r²SCAN+SOC run on tungsten trioxide (WO3) in Pnma (remark: The undoped crystal's own electrons and holes change the coefficient by 10 μV/K or more up to 10¹⁹ per cm³ at 900 K, and the second set's often at heavier doping and lower temperature too. Those values hang on the gap, and on giving electrons and holes the same relaxation time. r2SCAN usually makes a gap too narrow. HSE06 gives these bands a gap of 1.95 eV) finished: intrinsic Seebeck coefficient along the a axis at 900 K = -597 μV/K, intrinsic Seebeck coefficient along the b axis at 900 K = -646 μV/K, thermoelectric power of the undoped crystal parallel to the c axis at 900 K = -592 μV/K